Calculated properties

- HfTiGe2 in P4/mmm: PBEsol lowest ω_opt(Γ) (< 0 if imaginary) 78.58 1/cm, e-ph resistivity at 300 K (I ∥ ab) 43.25 μΩ cm, e-ph resistivity at 300 K (I ∥ c) 42.75 μΩ cm, electron-phonon interaction constant lambda 0.239, electron MFP at 300 K 9.421 nm
- CdPd in No. 123: PET-MAD, in a cluster expansion on structures that the potential relaxed and DFT didn't order–disorder Tc (MLIP cluster expansion) 2130 K, onset temperature of the fully disordered phase (ML-potential cluster expansion) 2170 K, antisite fraction at 1000 K from an MLIP-based cluster expansion 0.1 %, chemical ordering energy from a cluster expansion fitted to a machine-learning potential 146 meV atom⁻¹
- Cr2LiO4 in No. 26, double counting: fixed, kelvin: 600: PBEsol+DMFT at 600 K with a fixed double counting smaller of the magnetic-ion shares of the valence and conduction band edge states in DMFT, taken as 0 when no gap exists or a wide band sets it 0.0 %
- Pd2Li3 in No. 166: phonons alone in r²SCAN, at 300 K electronic mean free path ℓ at T = 300 K calculated with r²SCAN 20.5 nm